Calculated properties

NaPd$_{3}$Si$_{2}$ (Imm2), He$_{\mathrm{i}}$ / r2SCAN (remark: in a cell of 12 atoms) / binding energy of one added He atom: -0.84 eV / volume that one added He atom takes up: 2.9 Å³